DFT results

crystal & space group & theory & centre of the most intense infrared absorption band [cm⁻¹] & integrated intensity of the strongest infrared absorption band [km/mol] & total intensity of the IR-active modes [km/mol] & highest longitudinal-optic (LO) polar mode frequency [cm⁻¹] \\
\hline
sinoite (Si2ON2) & - & r²SCAN & 926 & 1594 & 5744 & 1228 \\
Ca6TeSe5 & C2/m & r2SCAN+rVV10 and r2SCAN & 178 & 866 & 3536 & 264 \\
Mg2HfO4 & C2/m & r²SCAN & 338 & 1251 & 5221 & 744 \\
alpha-Cr2O3 & - & PBEsol+U & 532 & 1626 & 3681 & 710 \\